| formula | space group | theory | result |
|---|---|---|---|
| delta-NaAsSe2 | - | vdW-DF3-opt2 | volume of the unit cell (64 atoms) 1644 Å³; volume per atom 25.69 Å³ |
| monoclinic K3ScU2Se6 (potassium scandium uranium selenide) | No. 12 | r2SCAN+rVV10 | volume of the conventional unit cell (24 atoms) 692.2 Å³; volume per atom 28.84 Å³ |
| cubic Cs2SiF6 | No. 225 | SCAN | conventional cell volume (36 atoms) 698.1 Å³ |
| monoclinic Ag8Cd4TiSi3Te8Se8 | No. 5 | r2SCAN+rVV10 | unit cell volume 1801 Å³; number of atoms in the cell 64 |